Sc2(CN2)3 (R-3c), electrons by r2SCAN+SOC → Seebeck coefficient S at T = 900 K and doping concentration 1e+18 cm⁻³ -848 μV/K, Seebeck coefficient S at T = 900 K and doping concentration 1e+19 cm⁻³ -650 μV/K, Seebeck coefficient S at T = 900 K and doping concentration 1e+20 cm⁻³ -452 μV/K, Seebeck coefficient S at T = 900 K and doping concentration 1e+21 cm⁻³ -254 μV/K
Ag1 Ga5 Te8 (No. 5), free holes by r2SCAN+SOC (remark: The undoped crystal's own electrons and holes change the coefficient by 10 μV/K or more up to 10¹⁸ per cm³ at 300 K, up to 10¹⁹ at 600 K and up to 10²⁰ at 900 K, and the second set's often at heavier doping and lower temperature too. Those values, of which some even have their sign reversed, hang on the gap, and on giving electrons and holes the same relaxation time. r2SCAN usually makes a gap too narrow. HSE06 gives these bands a gap of 0.56 eV) → Seebeck coefficient S at T = 900 K and doping concentration 1e+18 cm⁻³ -108 μV/K, Seebeck coefficient S at T = 900 K and doping concentration 1e+20 cm⁻³ 228 μV/K, Seebeck coefficient S at T = 900 K and doping concentration 1e+21 cm⁻³ 81 μV/K
Cu1 P2 Sm1 (No. 139), free holes by DFT-HSE06 → Seebeck coefficient S at T = 900 K and doping concentration 1e+18 cm⁻³ -7 μV/K, Seebeck coefficient S at T = 900 K and doping concentration 1e+19 cm⁻³ -7 μV/K, Seebeck coefficient S at T = 900 K and doping concentration 1e+20 cm⁻³ -8 μV/K, Seebeck coefficient S at T = 900 K and doping concentration 1e+21 cm⁻³ -19 μV/K
TmIr3B2 (P6/mmm), electrons by r2SCAN+SOC (remark: The undoped crystal's own electrons and holes change the coefficient by 10 μV/K or more up to 10²¹ per cm³ at 300 K, up to 10²¹ at 600 K and up to 10²¹ at 900 K, and the second set's often at heavier doping and lower temperature too. Those values hang on the overlap, and on giving electrons and holes the same relaxation time. r2SCAN can close a real gap. In the DFT code and without spin-orbit coupling, HSE06 gives these bands no gap) → Seebeck coefficient S at T = 900 K and doping concentration 1e+18 cm⁻³ -29 μV/K, Seebeck coefficient S at T = 900 K and doping concentration 1e+19 cm⁻³ -29 μV/K, Seebeck coefficient S at T = 900 K and doping concentration 1e+20 cm⁻³ -29 μV/K, Seebeck coefficient S at T = 900 K and doping concentration 1e+21 cm⁻³ -28 μV/K
Al10 Ba3 O20 Pd1 (No. 12), free holes by HSE06+SOC → Seebeck coefficient S at T = 900 K and doping concentration 1e+18 cm⁻³ 734 μV/K, Seebeck coefficient S at T = 900 K and doping concentration 1e+19 cm⁻³ 535 μV/K, Seebeck coefficient S at T = 900 K and doping concentration 1e+20 cm⁻³ 336 μV/K, Seebeck coefficient S at T = 900 K and doping concentration 1e+21 cm⁻³ 125 μV/K
farringtonite (Mg₃(PO₄)₂), free carriers (electrons) by r2SCAN+SOC → Seebeck coefficient S at T = 900 K and doping concentration 1e+18 cm⁻³ -550 μV/K, Seebeck coefficient S at T = 900 K and doping concentration 1e+19 cm⁻³ -353 μV/K, Seebeck coefficient S at T = 900 K and doping concentration 1e+20 cm⁻³ -168 μV/K
Ba3Rh(CN)3 (P63/m), electrons by r2SCAN+SOC (remark: The undoped crystal's own electrons and holes change the coefficient by 10 μV/K or more up to 10¹⁸ per cm³ at 600 K and up to 10¹⁹ at 900 K, and the second set's often at heavier doping and lower temperature too. Those values hang on the gap, and on giving electrons and holes the same relaxation time. r2SCAN usually makes a gap too narrow. HSE06 gives these bands a gap of 0.97 eV) → Seebeck coefficient S at T = 900 K and doping concentration 1e+18 cm⁻³ -152 μV/K, Seebeck coefficient S at T = 900 K and doping concentration 1e+19 cm⁻³ -258 μV/K, Seebeck coefficient S at T = 900 K and doping concentration 1e+20 cm⁻³ -214 μV/K, Seebeck coefficient S at T = 900 K and doping concentration 1e+21 cm⁻³ -65 μV/K
In1 Sb2 Se1 (No. 12), free holes by r2SCAN+SOC (remark: The undoped crystal's own electrons and holes change the coefficient by 10 μV/K or more up to 10¹⁹ per cm³ at 300 K, up to 10²⁰ at 600 K and up to 10²⁰ at 900 K, and the second set's often at heavier doping and lower temperature too. Those values hang on the overlap, and on giving electrons and holes the same relaxation time. r2SCAN can close a real gap. HSE06 gives these bands a gap of 0.17 eV) → Seebeck coefficient S at T = 900 K and doping concentration 1e+19 cm⁻³ 29 μV/K, Seebeck coefficient S at T = 900 K and doping concentration 1e+20 cm⁻³ 102 μV/K, Seebeck coefficient S at T = 900 K and doping concentration 1e+21 cm⁻³ 50 μV/K
O-form P₂O₅, free carriers (electrons) by HSE06+SOC → Seebeck coefficient S at T = 900 K and doping concentration 1e+18 cm⁻³ -558 μV/K, Seebeck coefficient S at T = 900 K and doping concentration 1e+19 cm⁻³ -361 μV/K, Seebeck coefficient S at T = 900 K and doping concentration 1e+20 cm⁻³ -176 μV/K
Au1 K1 S1 (No. 63), free carriers (electrons) by r2SCAN+SOC → Seebeck coefficient S at T = 900 K and doping concentration 1e+18 cm⁻³ -596 μV/K, Seebeck coefficient S at T = 900 K and doping concentration 1e+19 cm⁻³ -398 μV/K, Seebeck coefficient S at T = 900 K and doping concentration 1e+20 cm⁻³ -211 μV/K, Seebeck coefficient S at T = 900 K and doping concentration 1e+21 cm⁻³ -104 μV/K
KTbGeS4 (P21), electrons by r2SCAN+SOC → Seebeck coefficient S at T = 900 K and doping concentration 1e+18 cm⁻³ -718 μV/K, Seebeck coefficient S at T = 900 K and doping concentration 1e+19 cm⁻³ -520 μV/K, Seebeck coefficient S at T = 900 K and doping concentration 1e+20 cm⁻³ -322 μV/K, Seebeck coefficient S at T = 900 K and doping concentration 1e+21 cm⁻³ -126 μV/K
beta-Hf₂O(PO₄)₂, free holes by r2SCAN+SOC → Seebeck coefficient S at T = 900 K and doping concentration 1e+18 cm⁻³ 803 μV/K, Seebeck coefficient S at T = 900 K and doping concentration 1e+19 cm⁻³ 604 μV/K, Seebeck coefficient S at T = 900 K and doping concentration 1e+20 cm⁻³ 407 μV/K, Seebeck coefficient S at T = 900 K and doping concentration 1e+21 cm⁻³ 213 μV/K
F6 Ga1 In1 Mg1 (No. 149), free carriers (electrons) by r2SCAN+SOC → Seebeck coefficient S at T = 900 K and doping concentration 1e+18 cm⁻³ -728 μV/K, Seebeck coefficient S at T = 900 K and doping concentration 1e+19 cm⁻³ -529 μV/K, Seebeck coefficient S at T = 900 K and doping concentration 1e+20 cm⁻³ -332 μV/K, Seebeck coefficient S at T = 900 K and doping concentration 1e+21 cm⁻³ -147 μV/K
Bi2 Cl8 Hg3 S2 (No. 12), free carriers (electrons) by r2SCAN+SOC → Seebeck coefficient S at T = 900 K and doping concentration 1e+18 cm⁻³ -719 μV/K, Seebeck coefficient S at T = 900 K and doping concentration 1e+19 cm⁻³ -521 μV/K, Seebeck coefficient S at T = 900 K and doping concentration 1e+20 cm⁻³ -322 μV/K, Seebeck coefficient S at T = 900 K and doping concentration 1e+21 cm⁻³ -118 μV/K
La1 Sc1 Se6 Y2 (No. 146), free holes by r2SCAN+SOC → Seebeck coefficient S at T = 900 K and doping concentration 1e+18 cm⁻³ 717 μV/K, Seebeck coefficient S at T = 900 K and doping concentration 1e+19 cm⁻³ 520 μV/K, Seebeck coefficient S at T = 900 K and doping concentration 1e+20 cm⁻³ 326 μV/K, Seebeck coefficient S at T = 900 K and doping concentration 1e+21 cm⁻³ 156 μV/K
Ag2 Ge1 S1 Se2 (No. 36), free holes by r2SCAN+SOC (remark: The undoped crystal's own electrons and holes change the coefficient by 10 μV/K or more up to 10¹⁸ per cm³ at 600 K and up to 10¹⁹ at 900 K, and the second set's often at heavier doping and lower temperature too. Those values, of which some even have their sign reversed, hang on the gap, and on giving electrons and holes the same relaxation time. r2SCAN usually makes a gap too narrow. HSE06 gives these bands a gap of 1.05 eV) → Seebeck coefficient S at T = 900 K and doping concentration 1e+18 cm⁻³ -164 μV/K, Seebeck coefficient S at T = 900 K and doping concentration 1e+19 cm⁻³ 302 μV/K, Seebeck coefficient S at T = 900 K and doping concentration 1e+20 cm⁻³ 292 μV/K, Seebeck coefficient S at T = 900 K and doping concentration 1e+21 cm⁻³ 142 μV/K